Calculated properties

Crystal; Space group; Theory; Total spin moment per formula unit [μB]
Ca2Pd4GeSb; Pmn2_1; r²SCAN; 0.00